Calculated properties

compound & symmetry & system & theory & remark & result & expt. \\
\hline
ScTlFr2Cl6 & No. 225 & - & PBE0-1/3 & without LO-TO splitting & highest zone-center phonon frequency 291 cm-1 & - \\
TlCa2PuBr8 & P2/m & - & r2SCAN+U & - & electrons per atom (filled shells, Br 4p) 5.5; band centre from the valence band top (filled shells, Br 4p) -2.12 eV & - \\
Sn2CdBa3O8 & No. 6 & - & r2SCAN+D3(BJ) & - & mean electronic relative permittivity 4.052; long-wavelength refractive index (mean over directions) 2.013 & - \\
Sc5Sb3N & No. 193 & - & r2SCAN & - & resistivity times mean free path along worst axis 33.3 ×10⁻¹⁶ Ω m²; spin polarisation of current 13 % & - \\
Al5CuTe8 & No. 5 & at 600 K & r2SCAN+rVV10 & - & cubic forces at classical thermal displacements percent of harmonic 26; four phonon percent of heat carrying phonons scattering 16; tunnelling percent of conductivity 5 & - \\
CaCs2H4 & No. 139 & - & G0W0@r2SCAN (with r2SCAN's spin-orbit coupling added) & - & theoretical least direct gap by G0W0 with spin-orbit coupling 5.59 eV; theoretical excess of the least direct gap over the band gap by G0W0 with spin-orbit coupling 0.03 eV & - \\
fcc Pd(100)/tetragonal Ba3In2O6(001) stack & - & - & r2SCAN+rVV10 with HSE06 band edges & this method failed a lab check: a barrier's change between two metals on one substrate & electron barrier 0.0879 eV; hole barrier 2.03 eV & - \\
fluorite-type HgF2 & - & - & r2SCAN shifted to the HSE06 gap+SOC & - & refractive index at long wavelengths 1.78; electronic permittivity 3.16; refractive index at 589 nm 1.82; onset of direct absorption at 1 per μm 3.33 eV; theoretical onset above band gap 0.86 eV; onset of direct absorption at 10 per μm 4.55 eV & - \\
CuHoP2 & No. 129 & - & r2SCAN & - & resistivity times mean free path along worst axis 276 ×10⁻¹⁶ Ω m² & - \\
Ni6Pt6CoFe & No. 8 & - & PBEsol & - & lattice constant a 29.42 Å; lattice constant b 2.659 Å; lattice constant c 4.588 Å; density 15.17 g/cm³; mean distance to the nearest neighbour 2.501 Å; β of the conventional cell 92.81 ° & - \\
Ru2PtCuAl2 & P4/mmm & (110) surface, 6.4 Å film & HSE06 & - & theoretical band gap 0.00 eV & - \\
Mg5STe4 & No. 119 & - & PBEsol+D3(BJ) & - & lowest optical phonon at the zone centre (negative if imaginary) 36.99 cm⁻¹ & - \\
HfAg2RbCsTe4 & No. 3 & - & r2SCAN+rVV10 & - & energy above hull 2 meV/atom; cohesive energy 3.62 eV/atom; density 5.88 g/cm³; formation energy with spin-orbit coupling -0.880 eV/atom & - \\
IrNiTlCl6 & No. 149 & - & r2SCAN+U+rVV10 & - & sizes of spin moments (with spin-orbit coupling, Ni) 1.67 μB & - \\
Pd2MgAs & No. 62 & - & r2SCAN & - & states at the Fermi level per eV per atom of its element (Pd 4d) 0.21; states at the Fermi level per eV per atom of its element (As 4s) 0.026; states at the Fermi level per eV per atom of its element (As 4p) 0.38 & - \\
HoRh & Pm-3m & - & HSE06+D3 & - & formation energy -1.14 eV/atom & formation enthalpy -174 kJ/mol, or -0.904 eV/atom (298 K, high temperature calorimetry) \\
C9H13ClN2O6 & No. 4 & - & r2SCAN+rVV10 & - & mean Bader charge (C) 0.31 e; mean Bader charge (H) 0.35 e; mean Bader charge (O) -0.98 e; mean Bader charge (N) -0.39 e; mean Bader charge (Cl) -0.75 e & - \\
GaPt7Ca2Si3 & No. 119 & - & r2SCAN & - & field gradient Vzz (Ca) 0.78 ×10²¹ V/m²; field gradient's asymmetry (Ca) 0.73; quadrupole coupling size (Ca) 0.771 MHz; highest NQR line (Ca) 0.156 MHz; field gradient Vzz (Ga) 0.85 ×10²¹ V/m²; field gradient's asymmetry (Ga) 0.00 & - \\
PaMg2Tl3S6 & No. 12 & - & r2SCAN & - & volume 24.3 Å³/atom & - \\
PdSeO3 & Pnma & - & r2SCAN & - & elastic constant (C11) 83.0 GPa; elastic constant (C12) 21.4 GPa; elastic constant (C13) -1.8 GPa; elastic constant (C22) 123 GPa; elastic constant (C23) 30.8 GPa; elastic constant (C33) 46.7 GPa & - \\
beta-Sr2GeN2 & - & - & r2SCAN+SOC & The undoped crystal's own electrons and holes change the coefficient by 10 μV/K or more up to 10²⁰ per cm³ at 300 K, up to 10²⁰ at 600 K and up to 10²⁰ at 900 K, and the second set's often at heavier doping and lower temperature too. Those values, of which some even have their sign reversed, hang on the overlap, and on giving electrons and holes the same relaxation time. r2SCAN can close a real gap. HSE06 gives these bands a gap of 0.01 eV & undoped Seebeck coefficient with scattering by density of states (600 K) -5 μV/K; undoped Seebeck coefficient with scattering by density of states (900 K) -13 μV/K & - \\
Im-3m Nb(111) on P-3m1 La2O2Se(0001) & - & - & r2SCAN+rVV10 & this method failed a lab check: work of separation & work of separation 1.81 J/m² & - \\
Hg0.25Mg0.75S0.375Se0.3125Te0.3125/In0.1875Al0.8125As0.25Sb0.75 heterojunction, pseudomorphic on GaSb(110) & - & - & HSE06+SOC & this method failed a lab check: barrier for electrons & electron barrier from the first layer into the second 0.816 eV & - \\
TlAgRuF6 & C2 & - & r2SCAN & - & energy above hull 29 meV/atom; cohesive energy 3.68 eV/atom; density 5.37 g/cm³; formation energy with spin-orbit coupling -1.817 eV/atom & - \\